Computed values

Crystal & Space group & System & Functional & E_surf [J/m²] \\
\hline
LiBaInCl6 & P312 & (11-20) surface, 13.1 Å film & PET-MAD-S 1.6 (machine-learned potential) & 0.20 \\
PdGeF6 & R-3, No. 148 & (10-11)-oriented surface, outermost layer a half-occupied layer of Pd, subsurface F & r²SCAN & 0.67 \\
ZrNb2Fe4Si & R3m & (0001) surface & PBEsol & 2.70 \\
orthorhombic SrSnO3 & Pnma, No. 62 & (101)-oriented surface & r²SCAN+rVV10 & 1.52 \\